Calculated properties

HfMoBeSi in Amm2, #38; DFT-LDA; conventional cell volume (8 atoms) 109.5 Å³
CaInSi in P3m1, #156; DFT (r2SCAN); conventional cell volume 75.42 Å³; number of atoms in the cell 3
AgZnInTe3 in C222, #21; DFT (r2SCAN); conventional cell volume (Z = 4) 771.1 Å³
Sn3GeO4 in R3; r2SCAN+rVV10; conventional cell volume (hexagonal axes) 410.6 Å³; number of atoms in the cell 24
HfNiSi2 in P4/mmm, #123; DFT (PBEsol); conventional cell volume 55.51 Å³; number of atoms in the cell 4; volume per atom 13.88 Å³
Ir; DFT (PBE); conventional cell volume (4 atoms) 58.11 Å³
ScPtSn in F-43m; DFT (r2SCAN); conventional cell volume 259.5 Å³; number of atoms in the cell 12; volume per atom 21.62 Å³
BaGa5Si3 in P4/nmm, #129; DFT (r2SCAN); conventional cell volume 404.1 Å³; number of formula units Z 2; volume per atom 22.45 Å³
Mg3ZnSe3Te in Pm, #6; DFT (r2SCAN); conventional cell volume 216.2 Å³; number of formula units Z 1
CaBi2Se4 in R-3m, #166; HSE06+D3; conventional cell volume (hexagonal axes) 561.8 Å³; number of atoms in the cell 21
AlGaSb2 in Cm, #8; PBE+D3(BJ); conventional cell volume 934.1 Å³; number of formula units Z 8
BaGaSi in Pmmm, #47; optB88-vdW; conventional cell volume (6 atoms) 163.2 Å³